When ZrSn3O8 (Immm) is calculated with rigid-ion Morse (force field), the cell volume is 292.5 Å³ and the number of atoms in the cell is 24.

When orthorhombic Ni3CoO4 (Cmmm) is calculated with r2SCAN+U, the cell volume is 148.5 Å³ and the number of atoms in the cell is 16.

When AgCu (P4/mmm) is calculated with DFT-PBEsol, the cell volume is 28.12 Å³, the number of formula units Z is 1 and the volume per atom is 14.06 Å³.

We ran DFT-PBEsol on Ag5SbO4Te (P4/nmm) and found that its cell volume is 379.5 Å³ and its number of formula units Z is 2.